{"compound": "In3GaO6", "space_group": "R-3", "system": "O vacancy, site 18f at 0.02 0.2 0.4", "method": "r²SCAN with HSE06 band edges", "remark": "further charges may be stable", "PL band width W(300 K) for hole capture by the +1 state [eV]": 0.51}
{"compound": "Sr6YAl(BO3)6", "space_group": "R-3, rhombohedral", "system": "missing boron atom", "method": "r²SCAN with HSE06 band edges", "photoluminescence linewidth at 300 K for recombination of a conduction-band electron with the defect in charge state -2 [eV]": 0.72}
{"compound": "Ga4AlSb5", "space_group": "R3m, rhombohedral", "system": "antisite antimony on the aluminum sublattice", "method": "r²SCAN+rVV10 with HSE06 band edges", "remark": "further charges may be stable", "photoluminescence linewidth at 300 K for recombination of a conduction-band electron with the defect in charge state +2 [eV]": 0.17}
{"compound": "Cu2MgSiTeSe3", "space_group": "Cm, monoclinic", "system": "aluminum-for-magnesium substitution", "method": "r²SCAN with HSE06 band edges", "PL band width W(300 K) for hole capture by the 0 state [eV]": 0.25}